Computed values

At the r2SCAN level, lanthanum magnesium titanate (C2/m) shows a bulk modulus of 162 GPa.

At the r2SCAN level, PdNi$_{2}$Zn (P4/mmm) shows a lowest optical phonon at the zone centre (negative if imaginary) of 135.4 cm⁻¹.

At the r2SCAN level, Ba$_{2}$Pt$_{4}$Ga$_{3}$Bi (P$\bar{4}$m2) shows a reflectance (450 nm) of 46 %, a reflectance (550 nm) of 61 %, a reflectance (633 nm) of 69 % and a reflectance (650 nm) of 69 %.

According to G₀W₀@r2SCAN, LuBeGe (P$\bar{6}$m2) has a lifetime of electrons at 2 eV by G0W0 of 8.4 fs, an inelastic mean free path of electrons at 2 eV by G0W0 of 6.0 nm, an inelastic mean free path of electrons at 5 eV by G0W0 of 1.5 nm, a lifetime of holes at 2 eV by G0W0 of 7.2 fs and an inelastic mean free path of holes at 2 eV by G0W0 of 4.4 nm.

According to r2SCAN+rVV10 with HSE06 band edges, SnSe(010) (Cmcm) with a Ni$_{3}$B(010) overlayer (remark: this method failed a lab check: a barrier's change between two metals on one substrate) has an electron barrier of -0.0711 eV and a hole barrier of 0.561 eV.

According to r2SCAN+rVV10, C$_{7}$H$_{14}$N$_{4}$O$_{5}$S (P1) has a bulk over shear modulus of 2.30, a longitudinal sound speed of 4.81 km/s, a transverse sound speed of 2.53 km/s, a mean sound speed of 2.83 km/s, a Debye temperature of 415 K and a minimum lattice thermal conductivity of 1.3 W/(m K).

According to r2SCAN, La$_{3}$Ni$_{4}$Cu$_{2}$ (C2/m) has a nearest neighbours (Ni–Ni) of 2.34 Å, a nearest neighbours (Ni–Cu) of 2.41 Å and a nearest neighbours (La–Ni) of 3.02 Å.

At the r2SCAN level, Ca(HF)(AsF$_{6}$)$_{2}$ (P2$_{1}$/c) shows a nearest neighbours (H–F) of 0.94 Å, a nearest neighbours (As–F) of 1.69 Å and a nearest neighbours (Ca–F) of 2.32 Å.

At the r2SCAN level, ScHf$_{2}$B$_{6}$ (P6/mmm) shows a reflectance (450 nm) of 48 %, a reflectance (550 nm) of 43 %, a reflectance (633 nm) of 42 % and a reflectance (650 nm) of 42 %.

According to r2SCAN, Ti$_{4}$Fe$_{3}$Ni (Pmmm) has a log moment slope with log volume of 5.01 and a hydrostatic bulk modulus of 130 GPa.

According to r2SCAN, Sr$_{2}$ZnSn$_{2}$OS$_{6}$ (P$\bar{4}$2$_{1}$m) has a volume of 25.0 Å³/atom.

According to r2SCAN+rVV10, a film of CuAu(101) on Sc-terminated ScB$_{2}$(11$\bar{2}$1) has a work of separation of 2.49 J/m², a work of adhesion (at most twice the metal's surface energy) of 2.49 J/m², a contact angle of 40 degrees and a spacing of 1.78 Å.